DFT results

Crystal & Space group & Method & Resistivity times mean free path along worst axis [×10⁻¹⁶ Ω m²] & Spin polarisation of current [%] \\
\hline
rhombohedral W2Mn3Co intermetallic & No. 166 & r2SCAN & 14.1 & 15 \\